| Crystal | Space group | System | Theory | Theoretical lowest direct bandgap [eV] |
|---|---|---|---|---|
| CaMg2Te3 | P-3m1 | - | RS-DDH | 2.451 |
| AgHg2BSe4 | I-4 | (100) surface, 14.4 Å film | HSE12 | 1.338 |
| rhombohedral Cd3Al2Se6 | No. 146 | with the lattice vectors of Zn3Al2Se6 | evGW@r²SCAN | 3.018 |
| rhombohedral Al5P3Sb2 | No. 160 | - | BEEF-vdW | 0.500 |